Calculated properties

Q: What does r2SCAN give for rhombohedral Y2MgGeO6 (#148)?
A: The isochoric molar heat capacity at 50 K is 31 J/(mol K), the isochoric molar heat capacity at 100 K is 75 J/(mol K), the isochoric molar heat capacity at 200 K is 147 J/(mol K), the isochoric molar heat capacity at 298 K is 188 J/(mol K), the isochoric molar heat capacity at 600 K is 231 J/(mol K) and the isochoric molar heat capacity at 1000 K is 242 J/(mol K).

Q: What does PBEsol+DMFT give for V4CN (C2/m)?
A: The coefficient of the T-linear term in the electronic heat capacity is 9.990 mJ/(mol K²).

Q: What does r2SCAN give for monoclinic BaIr2Sb2 (#11)?
A: The distance to the convex hull is 50 meV per atom, the cohesive energy is 4.85 eV atom⁻¹, the density of states at the Fermi level is 0.50 per eV per atom, the bare linear specific-heat coefficient γ_b is 5.85 mJ/(mol K²), the density ρ is 10.93 g cm⁻³ and the E_form (SOC) is -0.561 eV atom⁻¹.

Q: What does r2SCAN give for rhombohedral Ti4Ni3Ga (#166)?
A: The distance to the convex hull is 70 meV per atom, the cohesive energy is 4.82 eV atom⁻¹, the density of states at the Fermi level is 1.09 per eV per atom, the bare linear specific-heat coefficient γ_b is 20.56 mJ/(mol K²) and the density ρ is 6.49 g cm⁻³.

Task: estimate the r2SCAN result for CuPd2PtO6 (Cmmm).
Answer: distance to the convex hull 28 meV per atom, cohesive energy 4.07 eV atom⁻¹, density of states at the Fermi level 0.13 per eV per atom, bare linear specific-heat coefficient γ_b 3.1 mJ/(mol K²), density ρ 8.55 g cm⁻³ and E_form (SOC) -0.592 eV atom⁻¹

Q: What does PBEsol+DMFT give for rhombohedral MgYLuNi9 (#160)?
A: The coefficient of the T-linear term in the electronic heat capacity is 69.59 mJ/(mol K²).

Q: What does r2SCAN give for orthorhombic Y14ScMg (#38)?
A: The distance to the convex hull is 66 meV per atom, the cohesive energy is 3.91 eV atom⁻¹, the density of states at the Fermi level is 0.84 per eV per atom, the bare linear specific-heat coefficient γ_b is 31.7 mJ/(mol K²) and the density ρ is 4.21 g cm⁻³.

Task: estimate the r2SCAN+rVV10 result for monoclinic GaTi2Te4 (#12).
Answer: distance to the convex hull 104 meV per atom, cohesive energy 3.91 eV atom⁻¹, density of states at the Fermi level 0.52 per eV per atom, bare linear specific-heat coefficient γ_b 8.54 mJ/(mol K²), density ρ 5.95 g cm⁻³ and E_form (SOC) -0.635 eV atom⁻¹

Q: What does r2SCAN give for YAB (YAl3(BO3)4)?
A: The vibrational entropy at 50 K is 6 J/(mol K), the vibrational entropy at 100 K is 36 J/(mol K), the vibrational entropy at 200 K is 130 J/(mol K), the vibrational entropy at 298 K is 230 J/(mol K), the vibrational entropy at 600 K is 478 J/(mol K) and the vibrational entropy at 1000 K is 704 J/(mol K).

Q: What does r2SCAN give for trigonal YMgCuP2 (#156)?
A: The isochoric molar heat capacity at 50 K is 27.5 J/(mol K), the isochoric molar heat capacity at 100 K is 65.0 J/(mol K), the isochoric molar heat capacity at 200 K is 101.0 J/(mol K), the isochoric molar heat capacity at 298 K is 112.5 J/(mol K), the isochoric molar heat capacity at 600 K is 121.5 J/(mol K) and the isochoric molar heat capacity at 1000 K is 123.5 J/(mol K).

Task: estimate the r2SCAN result for tetragonal ZrTiZnIn (#99).
Answer: distance to the convex hull 57 meV per atom, cohesive energy 3.85 eV atom⁻¹, density of states at the Fermi level 0.54 per eV per atom, bare linear specific-heat coefficient γ_b 5.12 mJ/(mol K²) and density ρ 7.06 g cm⁻³

Q: What does r2SCAN+rVV10 give for monoclinic La8Sn3Sb3 (#5)?
A: The distance to the convex hull is 1 meV per atom, the cohesive energy is 4.90 eV atom⁻¹, the density of states at the Fermi level is 0.96 per eV per atom, the bare linear specific-heat coefficient γ_b is 31.6 mJ/(mol K²), the density ρ is 6.59 g cm⁻³ and the E_form (SOC) is -1.143 eV atom⁻¹.